{"formula": "CsCl-type LiPd", "sg": "Pm-3m", "xc": "r²SCAN", "magnetic moment per formula unit [μB]": 0.00}
{"formula": "Ta-Ni-Os compound TaNi2Os", "sg": "Cmcm, no. 63", "xc": "r²SCAN", "magnetic moment per formula unit [μB]": 0.00}
{"formula": "V3NiSb5 (vanadium nickel antimonide)", "sg": "Pm, no. 6", "xc": "r2SCAN+rVV10", "magnetic moment per formula unit [μB]": 0.00}
{"formula": "Sr5Sn2As6 (strontium tin arsenide)", "sg": "Pbam, no. 55", "xc": "r²SCAN", "magnetic moment per formula unit [μB]": 0.00}
{"formula": "Ti-Ta-Al compound Ti5TaAl4", "sg": "P4/mmm, no. 123", "xc": "r²SCAN", "magnetic moment per formula unit [μB]": 1.09}
{"formula": "PbVO2F3", "sg": "Cc, no. 9", "xc": "GGA-PBE", "magnetic moment per formula unit [μB]": 0.00}
{"formula": "Fe4STe3", "sg": "Pmm2, no. 25", "xc": "PW91", "remark": "another spin order may be lower", "magnetic moment per formula unit [μB]": 6.83}
{"formula": "FeVSi2O6", "sg": "Pbcn, no. 60", "xc": "r2SCAN+U", "magnetic moment per formula unit [μB]": 0.00}
{"formula": "ScTe2 (scandium telluride)", "sg": "Immm, no. 71", "xc": "r2SCAN+rVV10", "magnetic moment per formula unit [μB]": 0.00}
{"formula": "AlTi2O5 (aluminum titanium oxide)", "sg": "Cmcm, no. 63", "xc": "r2SCAN+U", "remark": "the magnetic order is undecided", "magnetic moment per formula unit [μB]": 1.00}
{"formula": "Pb2MoO4(SO4)", "sg": "I-4, no. 82", "xc": "r2SCAN+rVV10", "magnetic moment per formula unit [μB]": 0.00}
{"formula": "CsCl-type uranium arsenide", "xc": "r2SCAN-L", "magnetic moment per formula unit [μB]": 2.97}
{"formula": "NiAs-type chromium monotelluride", "sg": "P63/mmc, no. 194", "xc": "GGA-PBEsol", "magnetic moment per formula unit [μB]": 3.91}
{"formula": "cadmium hydroxybromide (Cd(OH)Br)", "sg": "R3m, no. 160", "xc": "r2SCAN+rVV10", "magnetic moment per formula unit [μB]": 0.00}
{"formula": "Ti-Ag compound Ti2Ag", "sg": "I4/mmm, no. 139", "xc": "r²SCAN", "magnetic moment per formula unit [μB]": 0.00}
{"formula": "CuMn2BiTe4 (copper manganese bismuth telluride)", "sg": "Cm, no. 8", "xc": "GGA-PBE", "remark": "another spin order may be lower", "magnetic moment per formula unit [μB]": 9.99}
{"formula": "Sr-Mg-Cu compound SrMg3Cu", "sg": "Pm-3m, no. 221", "xc": "r²SCAN", "magnetic moment per formula unit [μB]": 0.67}
{"formula": "lenaite (silver iron sulfide)", "xc": "GGA-PBE", "magnetic moment per formula unit [μB]": 0.00}
{"formula": "GdScS3 (gadolinium scandium sulfide)", "sg": "Pnma, no. 62", "xc": "r²SCAN", "magnetic moment per formula unit [μB]": 0.00}
{"formula": "SrFeTaO5 (strontium iron tantalum oxide)", "sg": "C2/c, no. 15", "xc": "PBE+U", "magnetic moment per formula unit [μB]": 0.00}
{"formula": "CsNaSn2Se5 (cesium sodium tin selenide)", "sg": "P-1, no. 2", "xc": "r2SCAN+rVV10", "magnetic moment per formula unit [μB]": 0.00}
{"formula": "Tl2PbSiTe4", "sg": "I-42m", "xc": "r2SCAN+rVV10", "magnetic moment per formula unit [μB]": 0.00}
{"formula": "Ni16MnSn15O48", "sg": "R3", "xc": "r2SCAN+U", "remark": "the magnetic order is undecided", "magnetic moment per formula unit [μB]": 3.00}
{"formula": "W7Al2", "sg": "P-3m1", "xc": "r²SCAN", "magnetic moment per formula unit [μB]": 0.00}